Task: estimate the DFT-PBE result for tetragonal FePt4Ni3 in P-4m2.
Answer: conventional cell volume (8 atoms) 108.5 Å³

Task: estimate the DFT (r2SCAN) result for TlV8Se14S2 in Pmm2.
Answer: cell volume (25 atoms) 642.0 Å³